Calculated properties

Q: What does r2SCAN+rVV10 give for pyrite-type magnesium ditelluride (Pa3̄)?
A: The formation energy is -0.71 eV per atom.

Q: What does TM give for Bi₂O₆SrZr (R3)?
A: The formation energy is -2.30 eV per atom.

Q: What does DFT-PBEsol give for CoFeGeSiY (P4̄m2) (superlattice, 1/1 stacking)?
A: The formation energy is -0.73 eV per atom.

Q: What does DFT-HSE06 give for ordered LaGaTe₀.₅Se₁.₅ (Pm)?
A: The formation energy is -1.49 eV per atom.

Q: What does DFT-r2SCAN give for N₃O₂Ti₈ (C2/m)?
A: The formation energy is -1.80 eV per atom.

Task: estimate the DFT-r2SCAN result for HfN₄Sc₄ (I4/m).
Answer: formation energy -1.90 eV per atom

Q: What does DFT-r2SCAN give for GeHfPt₂ (Cmcm)?
A: The formation energy is -0.90 eV per atom.

Q: What does r2SCAN+rVV10 give for Se₆SnTl₂U₂ (C2/m)?
A: The formation energy is -1.04 eV per atom.

Task: estimate the DFT-r2SCAN result for CaCoRhSi2 (I-4m2).
Answer: formation energy -0.78 eV per atom

Q: What does PET-OMat-S (machine-learned potential) give for Cu₂HfTe₃ (P2₁/m) (remark: doubtful: it includes the strain energy of another functional's geometry)?
A: The formation energy is -0.47 eV per atom.

Task: estimate the r2SCAN+rVV10 result for Nb₂₁S₈ (I4/m).
Answer: formation energy -0.70 eV per atom

Q: What does DFT-r2SCAN give for Cs₄GePbZn₂ (Amm2)?
A: The formation energy is -0.21 eV per atom.

Task: estimate the DFT-r2SCAN result for NiP (Cmc21).
Answer: formation energy -0.44 eV per atom

Q: What does DFT (LDA) give for Al₃As₂B₃P₄ (P3m1)?
A: The formation energy is -0.18 eV per atom.

Task: estimate the DFT-r2SCAN result for BaTe₆W₂Zn (P1̄).
Answer: formation energy -0.56 eV per atom

Task: estimate the r2SCAN+rVV10 result for CuKLa₂Se₄ (Cmcm).
Answer: formation energy -1.82 eV per atom

Task: estimate the r2SCAN+rVV10 result for PdRbTe (C2/m).
Answer: formation energy -0.76 eV per atom

Task: estimate the DFT-r2SCAN result for NbRuV (I4mm).
Answer: formation energy -0.26 eV per atom

Task: estimate the r2SCAN+rVV10 result for AgAlIn₂Sb₂Te₂ (P4̄m2).
Answer: formation energy -0.26 eV per atom

Q: What does DFT-r2SCAN give for HoNi₆PbPt₂₄ (Pm)?
A: The formation energy is -0.14 eV per atom.

Q: What does SevenNet-l3i5 (machine-learned potential) give for AlInSeTe₃Zn (P1)?
A: The formation energy is -0.50 eV per atom.

Q: What does DFT (LDA) give for HfS₄Se₂V₂ (P3̄m1) (remark: doubtful)?
A: The formation energy is -1.10 eV per atom.

Q: What does DFT-r2SCAN give for Al₂BaO₅Pd (C2)?
A: The formation energy is -2.64 eV per atom.

Q: What does r2SCAN+rVV10 give for Ge₂SbSn (C2/m)?
A: The formation energy is 0.05 eV per atom.

Q: What does DFT-r2SCAN give for GeNbNi (Pnma)?
A: The formation energy is -0.54 eV per atom.

Q: What does DFT (LDA) give for Mg₄O₃S₅ (R3) (remark: doubtful: it includes the strain energy of another functional's geometry)?
A: The formation energy is -1.38 eV per atom.

Task: estimate the DFT-r2SCAN result for AgNb31N32 (Pm-3m).
Answer: formation energy -1.05 eV per atom

Q: What does r2SCAN+D3(BJ) give for Pt₃Ti (I4/mmm)?
A: The formation energy is -0.89 eV per atom.

Task: estimate the DFT-HSE06 result for ZrGe₂ (zirconium digermanide) (Cmcm).
Answer: formation energy -0.67 eV per atom

Task: estimate the r2SCAN+D3(BJ) result for AtNZr (Pmmn).
Answer: formation energy -1.69 eV per atom

Task: estimate the DFT-r2SCAN result for Au₃CaCuSi₄Y₃ (C2/m).
Answer: formation energy -0.82 eV per atom

Task: estimate the PET-MAD-S 1.6 (machine-learned potential) result for B₆Hf₂Mg (P6/mmm).
Answer: formation energy -0.78 eV per atom